Simulation summary

PBEsol run on rhombohedral Ni3HgBiS2 (space group R-3m) finished: net magnetisation per formula unit = 0.00 Bohr magnetons
PBE run on orthorhombic FeCoPt (space group Imm2) finished: net magnetisation per formula unit = 4.82 Bohr magnetons
PBE run on CsTiCl3 (space group P-6m2) finished: net magnetisation per formula unit = 0.00 Bohr magnetons
r2SCAN run on SrLuPd2 (space group Fm-3m) finished: net magnetisation per formula unit = 0.00 Bohr magnetons
r2SCAN+rVV10 run on AlV(P2O7)2 (space group P21) finished: net magnetisation per formula unit = 0.00 Bohr magnetons
PBE run on rhombohedral WO2 (space group R3m) finished: net magnetisation per formula unit = 0.00 Bohr magnetons
PBE run on LiCoF4 (space group P21/c) (remark: not the ground state) finished: net magnetisation per formula unit = 4.00 Bohr magnetons
r2SCAN+rVV10 run on tetragonal CeMg(PO4)2 (space group I-4m2) finished: net magnetisation per formula unit = 0.00 Bohr magnetons
TASK run on AuCoF6 (space group P-1) (remark: other calculations of this phase find no net moment) finished: net magnetisation per formula unit = 4.0 Bohr magnetons
r2SCAN run on orthorhombic CoZnAl (space group Fdd2) finished: net magnetisation per formula unit = 0.00 Bohr magnetons
r2SCAN run on Ta2Pt3S8 (space group Pbam) finished: net magnetisation per formula unit = 0.00 Bohr magnetons
revTPSS run on L21 Ni2MnIn finished: net magnetisation per formula unit = 4.35 Bohr magnetons
r2SCAN run on ThIrSi2 (space group Cmcm) finished: net magnetisation per formula unit = 0.00 Bohr magnetons
LDA run on anti-CdI2-type Ti2O (space group P-3m1) finished: net magnetisation per formula unit = 0.00 Bohr magnetons
r2SCAN run on monoclinic Ta2Se (space group C2/m) finished: net magnetisation per formula unit = 0.00 Bohr magnetons
HSE06 run on monoclinic MoPt2Se4Te2 (space group C2/m) (remark: another spin order may be lower) finished: net magnetisation per formula unit = 2.5 Bohr magnetons